- Sc6NbIn5 in Cmmm: r2SCAN meta-GGA (remark: metallic, and in good metals electrons carry most of the heat) bulk over shear modulus 2.16, longitudinal sound speed 4.65 km/s, transverse sound speed 2.49 km/s, mean sound speed 2.78 km/s, Debye temperature 296 K, minimum lattice thermal conductivity 0.68 W/(m K)
- CaIn2O4 in Cmcm: r2SCAN meta-GGA bulk over shear modulus 2.17, longitudinal sound speed 6.29 km/s, transverse sound speed 3.36 km/s, mean sound speed 3.75 km/s, Debye temperature 480 K, minimum lattice thermal conductivity 1.3 W/(m K)
- magnesium tantalum sulfide MgTa2S4 in Imm2: r2SCAN meta-GGA bulk over shear modulus 3.55, longitudinal sound speed 4.52 km/s, transverse sound speed 2.04 km/s, mean sound speed 2.31 km/s, Debye temperature 260 K, minimum lattice thermal conductivity 0.69 W/(m K)
- Sc5Co2Au in I4/mcm: r2SCAN meta-GGA (remark: metallic, and in good metals electrons carry most of the heat) bulk over shear modulus 6.09, longitudinal sound speed 4.17 km/s, transverse sound speed 1.53 km/s, mean sound speed 1.74 km/s, Debye temperature 194 K, minimum lattice thermal conductivity 0.57 W/(m K)
- intermetallic LaPtIn5 in P4/mmm: r2SCAN meta-GGA (remark: metallic, and in good metals electrons carry most of the heat) bulk over shear modulus 2.04, longitudinal sound speed 3.66 km/s, transverse sound speed 1.99 km/s, mean sound speed 2.22 km/s, Debye temperature 228 K, minimum lattice thermal conductivity 0.50 W/(m K)
- hafnium tantalum aluminum carbide Hf2Ta2AlC3 in P63/mmc: r2SCAN meta-GGA (remark: metallic, and in good metals electrons carry most of the heat) bulk over shear modulus 1.32, longitudinal sound speed 6.04 km/s, transverse sound speed 3.71 km/s, mean sound speed 4.09 km/s, Debye temperature 512 K, minimum lattice thermal conductivity 1.3 W/(m K)
- scandium iridium platinum germanide Sc2IrPt3Ge4 in P-4m2: r2SCAN meta-GGA (remark: metallic, and in good metals electrons carry most of the heat) bulk over shear modulus 3.79, longitudinal sound speed 4.39 km/s, transverse sound speed 1.94 km/s, mean sound speed 2.19 km/s, Debye temperature 252 K, minimum lattice thermal conductivity 0.69 W/(m K)
- C2H5N4O3PZn in C2/c: r2SCAN+rVV10 bulk over shear modulus 2.71, longitudinal sound speed 3.84 km/s, transverse sound speed 1.91 km/s, mean sound speed 2.14 km/s, Debye temperature 290 K, minimum lattice thermal conductivity 0.88 W/(m K)
- SrGaSbO in P63mc: r2SCAN meta-GGA bulk over shear modulus 1.67, longitudinal sound speed 4.27 km/s, transverse sound speed 2.47 km/s, mean sound speed 2.74 km/s, Debye temperature 284 K, minimum lattice thermal conductivity 0.62 W/(m K)
- LaAg2In in Fm-3m: r2SCAN meta-GGA (remark: metallic, and in good metals electrons carry most of the heat) bulk over shear modulus 3.59, longitudinal sound speed 3.44 km/s, transverse sound speed 1.55 km/s, mean sound speed 1.75 km/s, Debye temperature 182 K, minimum lattice thermal conductivity 0.45 W/(m K)
- lanthanum nickel tin oxide La2NiSnO6 in P21/c: r2SCAN+U bulk over shear modulus 2.29, longitudinal sound speed 5.95 km/s, transverse sound speed 3.13 km/s, mean sound speed 3.50 km/s, Debye temperature 443 K, minimum lattice thermal conductivity 1.2 W/(m K)
- ordered Mg2Sn0.5Ge0.5 in P4/mmm: r2SCAN meta-GGA bulk over shear modulus 1.20, longitudinal sound speed 5.60 km/s, transverse sound speed 3.52 km/s, mean sound speed 3.87 km/s, Debye temperature 402 K, minimum lattice thermal conductivity 0.85 W/(m K)
- Hf2ZrPtAu2Al3 in Amm2: r2SCAN meta-GGA (remark: metallic, and in good metals electrons carry most of the heat) bulk over shear modulus 2.01, longitudinal sound speed 4.79 km/s, transverse sound speed 2.62 km/s, mean sound speed 2.92 km/s, Debye temperature 332 K, minimum lattice thermal conductivity 0.81 W/(m K)
- SrP6N12H4 in Fmm2: r2SCAN meta-GGA bulk over shear modulus 1.54, longitudinal sound speed 7.94 km/s, transverse sound speed 4.68 km/s, mean sound speed 5.19 km/s, Debye temperature 700 K, minimum lattice thermal conductivity 2.0 W/(m K)
- ZrNb2Mo in Immm: r2SCAN meta-GGA (remark: metallic, and in good metals electrons carry most of the heat) bulk over shear modulus 3.68, longitudinal sound speed 5.09 km/s, transverse sound speed 2.27 km/s, mean sound speed 2.56 km/s, Debye temperature 289 K, minimum lattice thermal conductivity 0.77 W/(m K)
- CuTiPS5 in P-1: r2SCAN+rVV10 bulk over shear modulus 1.82, longitudinal sound speed 3.82 km/s, transverse sound speed 2.15 km/s, mean sound speed 2.39 km/s, Debye temperature 259 K, minimum lattice thermal conductivity 0.60 W/(m K)
- intermetallic La3MgPd12 in P4/mmm: r2SCAN meta-GGA (remark: metallic, and in good metals electrons carry most of the heat) bulk over shear modulus 2.95, longitudinal sound speed 4.20 km/s, transverse sound speed 2.03 km/s, mean sound speed 2.28 km/s, Debye temperature 260 K, minimum lattice thermal conductivity 0.68 W/(m K)
- CaCuCrSe3 in P21/m: r2SCAN meta-GGA bulk over shear modulus 1.93, longitudinal sound speed 4.34 km/s, transverse sound speed 2.40 km/s, mean sound speed 2.67 km/s, Debye temperature 291 K, minimum lattice thermal conductivity 0.68 W/(m K)
- intermetallic Ti4MnRh3 in P4/mmm: r2SCAN meta-GGA (remark: metallic, and in good metals electrons carry most of the heat) bulk over shear modulus 3.24, longitudinal sound speed 5.99 km/s, transverse sound speed 2.80 km/s, mean sound speed 3.15 km/s, Debye temperature 387 K, minimum lattice thermal conductivity 1.1 W/(m K)
- Rh2ZnIn2 in P4/mbm: r2SCAN meta-GGA (remark: metallic, and in good metals electrons carry most of the heat) bulk over shear modulus 2.92, longitudinal sound speed 4.61 km/s, transverse sound speed 2.24 km/s, mean sound speed 2.51 km/s, Debye temperature 290 K, minimum lattice thermal conductivity 0.76 W/(m K)
- calcium zirconium oxide Ca2Zr3O8 in C2/m: r2SCAN meta-GGA bulk over shear modulus 2.35, longitudinal sound speed 6.67 km/s, transverse sound speed 3.47 km/s, mean sound speed 3.89 km/s, Debye temperature 477 K, minimum lattice thermal conductivity 1.3 W/(m K)
- cesium manganese bromide in P63/mmc: r2SCAN+U+rVV10 bulk over shear modulus 2.23, longitudinal sound speed 2.59 km/s, transverse sound speed 1.37 km/s, mean sound speed 1.53 km/s, Debye temperature 144 K, minimum lattice thermal conductivity 0.29 W/(m K)
- barium orthogermanate in Pna21: r2SCAN meta-GGA bulk over shear modulus 2.14, longitudinal sound speed 4.34 km/s, transverse sound speed 2.33 km/s, mean sound speed 2.60 km/s, Debye temperature 301 K, minimum lattice thermal conductivity 0.76 W/(m K)
- plutonium tungsten carbide PuWC2 in Pnma: r2SCAN meta-GGA (remark: metallic, and in good metals electrons carry most of the heat) bulk over shear modulus 1.60, longitudinal sound speed 5.24 km/s, transverse sound speed 3.06 km/s, mean sound speed 3.39 km/s, Debye temperature 429 K, minimum lattice thermal conductivity 1.1 W/(m K)